Simulation summary

We ran hybrid DFT (HSE06) on Al6 Fe4 Ir1 Ru1 (I4/mmm) (remark: another spin order may be lower) and found that its magnetic moment is 9.92 μB/formula unit.